Computed values

Calculations on the rubidium mercury fluoride RbHgF3 (space group Pm-3m) with DFT (PBE) yield a unit cell volume of 98.98 Å³ and a number of atoms in the cell of 5.